Simulation summary

PrRhNiSnSb [P4/nmm] by HSE06 → magnetic moment 0.46 μ_B/atom
LaMg2TaO6 [Pc] by r2SCAN → magnetic moment 0.00 μ_B/atom
V$_3$O$_4$ [I4$_1$/amd, tetragonal] by r2SCAN+U → magnetic moment 0.00 μ_B/atom
VAu$_5$As [P4/mmm, tetragonal], fixed VPd$_5$As cell by HSE12 (remark: doubtful: the cell isn't fully relaxed) → magnetic moment 0.46 μ_B/atom
C$_8$H$_7$CuF$_3$N$_4$O$_4$S [Cc, monoclinic] by r2SCAN+rVV10 → magnetic moment 0.00 μ_B/atom
NaCeRhH6 [F-43m] by r2SCAN → magnetic moment 0.00 μ_B/atom
PuTaO$_4$ [P2/c, monoclinic] by r2SCAN → magnetic moment 0.00 μ_B/atom
CaFeGe [P4/nmm, tetragonal] by r2SCAN → magnetic moment 0.00 μ_B/atom